PBE predicts that fcc Sr has a cell volume (4 atoms) of 219.2 Å³ and a volume per atom of 54.81 Å³.

r2SCAN predicts that PtRh3La2Ge4 (space group P-4m2) has a cell volume (10 atoms) of 187.6 Å³.

r2SCAN predicts that CuAu-ordered AlGaN2 has a unit cell volume of 43.64 Å³, a number of formula units Z of 1 and a volume per atom of 10.91 Å³.

PET-MAD-S 1.6 (machine-learned potential) gives HgPb3Sn2Se6 (space group C2/m) a unit cell volume of 670.2 Å³, a number of formula units Z of 2 and a volume per atom of 27.92 Å³.